At the r2SCAN, harmonic level, ScTi2Ru3 in P4/mmm shows a ratio of the lowest phonon gap's upper edge to its lower (1 if there is no gap) by r2SCAN of 1, a zero-point energy by r2SCAN of 38.6 meV per atom and a vibrational entropy at 298 K by r2SCAN of 163.2 J/(mol K).